{"compound": "Mg3CdS4", "space_group": "P-43m, no. 215", "method": "DFT (PBE)", "cell volume [Å³]": 190.0, "number of formula units Z": 1}